Calculated properties

Mg₂Ta₂V₂O₉ [P3̄c1, No. 165] by r2SCAN meta-GGA -> mass density 6.69 g cm⁻³, formation energy ΔEcp relative to the most competing phases 57 meV/atom, cohesive energy per atom 6.44 eV/atom
KHC₄O₄F₂ [Pbcm, No. 57] by r2SCAN+rVV10 -> bulk modulus 24 GPa
Heusler TiMnCo2 [Fm-3m] by r2SCAN meta-GGA -> real part of the dielectric constant at a wavelength of 633 nm 16, imaginary part of the relative permittivity at 633 nm 28
CaBiO₃ [Pnma, No. 62] by r2SCAN meta-GGA -> N(EF) including spin-orbit coupling 0.18 per eV per atom
Ba₄Zn₃Fe₂Si₃O₁₆ [P1, No. 1] by r2SCAN meta-GGA -> shear modulus G 33 GPa, E-modulus 87 GPa
Mg2Rh4Pt2B [I4/mmm] by r2SCAN meta-GGA (remark: metallic, and in good metals electrons carry most of the heat) -> ratio of bulk to shear moduli (K/G) 2.38, vl 5.28 km s⁻¹, transverse sound velocity 2.74 km s⁻¹, vm 3.06 km s⁻¹, Debye temperature (ΘD) 379 K, amorphous limit of the lattice thermal conductivity 1.0 W m⁻¹ K⁻¹
Fe₄CoAl₅ [P4/mmm, No. 123] by r2SCAN meta-GGA (remark: metallic, and in good metals electrons carry most of the heat) -> ratio of bulk to shear moduli (K/G) 1.48, vl 6.98 km s⁻¹, transverse sound velocity 4.17 km s⁻¹, vm 4.61 km s⁻¹, Debye temperature (ΘD) 595 K, amorphous limit of the lattice thermal conductivity 1.6 W m⁻¹ K⁻¹
NbW₄Cr₅ [P4/mmm, No. 123] by HSE06 hybrid DFT -> calculated E_gap 0.00 eV
GaAl₃O₆ [P1̄, No. 2] by r2SCAN meta-GGA -> Raman shift of the strongest line 821 cm^-1, % of total integrated Raman intensity in the dominant peak 23, absolute Raman scattering efficiency of the strongest line 19 ×10⁻⁹ per cm per sr, combined scattering efficiency of all Raman-active modes 80 ×10⁻⁹ per cm per sr, average ion-clamped dielectric constant 3.15
BaIr₄Ge₆ [I4̄2m, No. 121] by r2SCAN meta-GGA -> per-atom electron population of the occupied Ba(5p) states 5.9, barium 5p band centre (filled states only, Fermi level at zero) -13.02 eV, per-atom electron population of the occupied Ir(5d) states 8.1, iridium 5d band centre (filled states only, Fermi level at zero) -3.55 eV, per-atom electron population of the occupied Ge(4s) states 1.5, germanium 4s band centre (filled states only, Fermi level at zero) -9.15 eV
SrCaMnGaO5 [C2] by r2SCAN+U and HSE06 (remark: signs depend on the cell's orientation) -> d34 coefficient -0.5 pC/N, d36 coefficient -1.3 pC/N
Sn₂VO₄F [Pbca, No. 61] by r2SCAN+rVV10 -> formation enthalpy -2.19 eV/atom